Simulation summary

Ti3HgB2F2 in P3m1 by r2SCAN+rVV10 (remark: the magnetic order is undecided) → maximum atomic magnetic moment μ_max 0.97 μ_B, Js 0.21 T, magnitude of the spin polarisation P at the Fermi energy 28 %, energy advantage of parallel spin alignment over the best alternative arrangement 0.0 meV per magnetic atom
FeAlBr6 in R3 by r2SCAN meta-GGA → maximum atomic magnetic moment μ_max 3.92 μ_B, Js 0.00 T, energy advantage of parallel spin alignment over the best alternative arrangement -10 meV per magnetic atom
K2Sr2CuO2(CO3)2 in Cmce by r2SCAN meta-GGA → maximum atomic magnetic moment μ_max 0.49 μ_B, Js 0.00 T, energy advantage of parallel spin alignment over the best alternative arrangement -53 meV per magnetic atom
Cs3CoO3(O2) in Imma by r2SCAN+U → maximum atomic magnetic moment μ_max 2.83 μ_B, Js 0.00 T, energy advantage of parallel spin alignment over the best alternative arrangement -284 meV per magnetic atom